Simulation summary

Task: estimate the r2SCAN+U result for trigonal AcNiRuO6 (P312).
Answer: electron effective mass 13.00 m_e

Task: estimate the r2SCAN+rVV10 result for rhombohedral SbCrF6 (R-3).
Answer: electron effective mass 1.07 m_e

Task: estimate the DFT (LDA) result for TlNaTeBr4Cl2 (C2) (remark: doubtful: it relaxed to a cell whose proportions differ from the given one's by over 8%).
Answer: electron effective mass 0.60 m_e

Q: What does DFT-PBEsol give for orthorhombic H4Hg2N2BrCl (Pmm2) (+1.2% biaxial strain in the (001) plane)?
A: The electron effective mass is 0.55 m_e.

Task: estimate the DFT-r2SCAN result for rhombohedral LiSn3BiTe5 (R3m).
Answer: electron effective mass 0.23 m_e

Task: estimate the DFT-r2SCAN result for SrAg2F8 (I422).
Answer: electron effective mass 4.90 m_e

Q: What does r2SCAN+rVV10 give for NiSeBr (C2/m) (on the lattice of PdSeBr)?
A: The electron effective mass is 0.77 m_e.

Q: What does DFT-r2SCAN give for monoclinic Cs3GaGe2O7 (C2/c)?
A: The electron effective mass is 0.44 m_e.

Q: What does r2SCAN+U+rVV10 give for Cd3MnBr8 (R-3m)?
A: The electron effective mass is 0.32 m_e.

Q: What does DFT-r2SCAN give for rhombohedral K2GeTe3O12 (R-3m)?
A: The electron effective mass is 0.31 m_e.

Task: estimate the DFT-r2SCAN result for orthorhombic CuP3O9 (P2_12_12_1).
Answer: electron effective mass 6.60 m_e

Task: estimate the r2SCAN+rVV10 result for Ba6P3N (R-3).
Answer: electron effective mass 0.36 m_e

Task: estimate the r2SCAN+rVV10 result for monoclinic ordered LaBr0.5Cl2.5 (Pm).
Answer: electron effective mass 39.00 m_e

Task: estimate the DFT-r2SCAN result for cubic Ti4IrRh3As4 (P-43m) (on the lattice of Hf4IrRh3As4).
Answer: electron effective mass 0.69 m_e

Task: estimate the TASK result for hexagonal ScSeF (P6_3mc).
Answer: electron effective mass 1.21 m_e

Q: What does r2SCAN+rVV10 give for monoclinic GeTeBr (C2/m)?
A: The electron effective mass is 0.44 m_e.

Task: estimate the HSE06 with spin-orbit coupling where it matters, over all directions result for Sb2AsS2 (C2/m) (carriers: electrons).
Answer: electron effective mass 0.23 m_e

Q: What does r2SCAN+U give for PaZrMoO6 (P-31c)?
A: The electron effective mass is 13.00 m_e.

Task: estimate the DFT-r2SCAN result for cubic TmHO (F-43m).
Answer: electron effective mass 0.63 m_e

Q: What does DFT-HSE06 give for monoclinic Ba4FeCuO6 (C2/m) (remark: doubtful)?
A: The electron effective mass is 0.59 m_e.

Task: estimate the DFT-HSE06 result for cubic Zn2PbO4 (Fd-3m).
Answer: electron effective mass 0.17 m_e

Task: estimate the DFT-r2SCAN result for fluoborite (Mg3(BO3)F3).
Answer: electron effective mass 0.52 m_e

Q: What does r2SCAN+U give for monoclinic TiTaO4 (P2_1/c)?
A: The electron effective mass is 0.81 m_e.

Q: What does DFT-r2SCAN give for CdPbTe2 (R3m)?
A: The electron effective mass is 0.49 m_e.

Q: What does r2SCAN+rVV10 give for Na2CuSnSe4 (I-4)?
A: The electron effective mass is 1.90 m_e.

Task: estimate the r2SCAN+rVV10 result for monoclinic C18H6Mn3O12 (P2_1/c).
Answer: electron effective mass 7.70 m_e

Q: What does DFT-r2SCAN give for Rb4GeSiO6 (Cm)?
A: The electron effective mass is 0.46 m_e.

Task: estimate the GLLB-SC result for cubic ZrSi5N8 (F-43m).
Answer: electron effective mass 0.55 m_e

Task: estimate the DFT-r2SCAN result for SrNbAsO6 (P312).
Answer: electron effective mass 0.79 m_e

Task: estimate the r2SCAN+rVV10 result for LiSbAt4 (C2/m).
Answer: electron effective mass 0.22 m_e

Q: What does HSE06+D3 give for monoclinic CBr3F3Ge (C2/m) (at 1 GPa)?
A: The electron effective mass is 1.52 m_e.

Q: What does r2SCAN+rVV10 give for FrAg2Br3 (Cmcm)?
A: The electron effective mass is 0.32 m_e.